DFT results

DFT-PBEsol gives wurtzite BeO a unit cell volume (Z = 2) of 27.56 Å³.

r2SCAN+U predicts that Rb2MnBr4 (P4/mmm) has a unit cell volume of 276.3 Å³ and a number of formula units Z of 1.

DFT-r2SCAN predicts that CrInCu2S4 (Cm) has a cell volume V of 286.7 Å³ and a number of formula units Z of 2.

DFT-r2SCAN gives Hg2Th (P63/mmc) a cell volume V (6 atoms) of 155.2 Å³.

DFT-PBEsol gives Zn3Hf (Pm-3m) a conventional cell volume of 62.78 Å³, a number of formula units Z of 1 and a volume per atom of 15.70 Å³.

r2SCANh gives SnBe16Si15As32 (I-4) a unit cell volume of 2435 Å³, a number of formula units Z of 2 and a volume per atom of 19.02 Å³.

DFT-PBE predicts that GaPb3PO7 (P63mc) has a unit cell volume of 406.1 Å³ and a number of formula units Z of 2.

DFT-r2SCAN gives Cs4BaCaH8 (P4/nmm) a unit cell volume of 698.6 Å³, a number of atoms in the cell of 28 and a volume per atom of 24.95 Å³.

SevenNet-0 (machine-learned potential) predicts that Mo2LaLiO8 (I-4) has a conventional cell volume (Z = 2) of 335.0 Å³.

EAM (force field) predicts that Al7Cu4Co (Cmm2) has a volume of the unit cell of 367.0 Å³, a number of atoms in the cell of 24 and a volume per atom of 15.29 Å³.

r2SCAN+rVV10 gives NbBiSbSe6 (C2) a cell volume V (Z = 12) of 2904 Å³.

DFT-PBE predicts that Au2AsPO8 (C2) has a unit-cell volume (Z = 2) of 382.1 Å³ and a volume per atom of 15.92 Å³.